DFT results

| crystal | method | remark | result |
|---|---|---|---|
| In$_{0.5625}$Al$_{0.0625}$Ga$_{0.375}$As/AlSb$_{0.4375}$As$_{0.5625}$, (001) orientation, at the in-plane lattice constant of InP | HSE06+SOC | - | CBO (AlSb0.4375As0.5625 − In0.5625Al0.0625Ga0.375As) 0.814 eV; VBO (In0.5625Al0.0625Ga0.375As − AlSb0.4375As0.5625) 0.0474 eV; calculated E$_{g}$(In$_{0.5625}$Al$_{0.0625}$Ga$_{0.375}$As) 0.691 eV; calculated E$_{g}$(AlSb0.4375As0.5625) 1.55 eV |
| Hg0.1875Cd0.5625Mg0.25S0.0625Se0.9375/ZnTe on ZnTe(001) | HSE06+SOC | - | CBO (ZnTe − Hg$_{0.1875}$Cd$_{0.5625}$Mg$_{0.25}$S$_{0.0625}$Se$_{0.9375}$) 1.342 eV; VBO (Hg$_{0.1875}$Cd$_{0.5625}$Mg$_{0.25}$S$_{0.0625}$Se$_{0.9375}$ − ZnTe) -0.842 eV; calculated E$_{g}$(Hg$_{0.1875}$Cd$_{0.5625}$Mg$_{0.25}$S$_{0.0625}$Se$_{0.9375}$) 1.489 eV; calculated E$_{g}$(ZnTe) 1.989 eV |
| Sn$_{0.125}$Ge$_{0.875}$/Ga$_{0.6875}$In$_{0.3125}$P, (110) orientation, at the in-plane lattice constant of GaAs | HSE06+SOC | this method failed a lab check: barrier for electrons | CBO (Ga0.6875In0.3125P − Sn0.125Ge0.875) 0.438 eV |
| Mg$_{0.6875}$Hg$_{0.3125}$Te/CdTe, (001) orientation, at the in-plane lattice constant of CdTe | HSE06+SOC | - | CBO (CdTe − Mg0.6875Hg0.3125Te) -0.083 eV; VBO (Mg0.6875Hg0.3125Te − CdTe) -0.219 eV; calculated E$_{g}$(Mg0.6875Hg0.3125Te) 1.568 eV; calculated E$_{g}$(CdTe) 1.266 eV |
| GaAs/Al0.75In0.25P, (001) orientation, at the in-plane lattice constant of Al0.75In0.25P | HSE06+SOC | - | CBO (Al0.75In0.25P − GaAs) -0.168 eV; VBO (GaAs − Al0.75In0.25P) 0.977 eV; calculated E$_{g}$(GaAs) 1.39 eV; calculated E$_{g}$(Al0.75In0.25P) 2.20 eV |
| In$_{0.5625}$Al$_{0.4375}$As$_{0.9375}$P$_{0.0625}$/ZnTe$_{0.625}$S$_{0.375}$, (110) orientation, at the in-plane lattice constant of InP | HSE06+SOC | this method failed a lab check: barrier for electrons | CBO (ZnTe0.625S0.375 − In0.5625Al0.4375As0.9375P0.0625) 0.329 eV |
| β-Ga2O3/β-In0.5Al0.5GaO3, (010) orientation, at the in-plane lattice constant of β-In0.5Al0.5GaO3 | a dielectric-dependent hybrid+SOC | - | CBO (β-In0.5Al0.5GaO3 − β-Ga2O3) 0.020 eV; calculated E$_{g}$(β-Ga$_{2}$O$_{3}$) 4.796 eV; calculated E$_{g}$(β-In0.5Al0.5GaO3) 4.685 eV |
| Si0.9375Ge0.0625/Si0.59375Ge0.40625 on Si(001) | HSE06+SOC | - | CBO (Si$_{0.59375}$Ge$_{0.40625}$ − Si$_{0.9375}$Ge$_{0.0625}$) 0.121 eV; VBO (Si$_{0.9375}$Ge$_{0.0625}$ − Si$_{0.59375}$Ge$_{0.40625}$) -0.363 eV; calculated E$_{g}$(Si$_{0.9375}$Ge$_{0.0625}$) 1.073 eV; calculated E$_{g}$(Si$_{0.59375}$Ge$_{0.40625}$) 0.831 eV |
| Ge/Al0.375Ga0.625As on Ge(110) | HSE06+SOC | this method failed a lab check: barrier for electrons | CBO (Al$_{0.375}$Ga$_{0.625}$As − Ge) 0.257 eV |
| Ga$_{0.9375}$In$_{0.0625}$P/Ga$_{0.6875}$Al$_{0.3125}$P, (001) orientation, at the in-plane lattice constant of Al$_{0.75}$Ga$_{0.25}$P | HSE06+SOC | - | CBO (Ga0.6875Al0.3125P − Ga0.9375In0.0625P) -0.186 eV; VBO (Ga0.9375In0.0625P − Ga0.6875Al0.3125P) 0.193 eV; calculated E$_{g}$(Ga0.9375In0.0625P) 2.204 eV; calculated E$_{g}$(Ga0.6875Al0.3125P) 2.211 eV |
| Mg$_{0.625}$Hg$_{0.375}$S/Hg$_{0.625}$Zn$_{0.25}$Mg$_{0.125}$S, (001) orientation, at the in-plane lattice constant of GaAs | HSE06+SOC | - | CBO (Hg0.625Zn0.25Mg0.125S − Mg0.625Hg0.375S) -0.588 eV; VBO (Mg0.625Hg0.375S − Hg0.625Zn0.25Mg0.125S) -0.469 eV; calculated E$_{g}$(Mg0.625Hg0.375S) 2.363 eV; calculated E$_{g}$(Hg$_{0.625}$Zn$_{0.25}$Mg$_{0.125}$S) 1.306 eV |
| InP/InP$_{0.9375}$As$_{0.0625}$, (001) orientation, at the in-plane lattice constant of InP | HSE06+SOC | - | CBO (InP0.9375As0.0625 − InP) -0.0274 eV; VBO (InP − InP0.9375As0.0625) -0.0474 eV; calculated E$_{g}$(InP) 1.38 eV; calculated E$_{g}$(InP0.9375As0.0625) 1.31 eV |